Computed values

Crystal, Space group, Method, Volume of the conventional unit cell [Å³], Number of atoms in the cell, Volume per atom [Å³]
monoclinic ordered Al₀.₅In₀.₅N, No. 12, SevenNet-0 (machine-learned potential), 267.6, 24, 11.15